Calculated properties

cubic GaP
functional: PET-OMat-S (machine-learned potential)
volume of the unit cell: 166.9 Å³
number of formula units Z: 4

Ti$_{3}$Te$_{4}$ [P6$_{3}$/m]
functional: DFT-LDA
volume of the unit cell: 345.7 Å³
number of atoms in the cell: 14

Ba2ClF3 [Pn-3m]
functional: PET-OMAD-S (machine-learned potential)
volume of the unit cell (Z = 2): 280.3 Å³

InS [R-3m]
functional: HSE06+D3
volume of the unit cell (hexagonal axes, 12 atoms): 324.7 Å³